Calculated properties

IrPd2Al2Bi [P4/nmm], compare: mixture / LDA against the same mixture relaxed again / LDA decomposition energy (compound minus competing-phase mixture): 49 meV/atom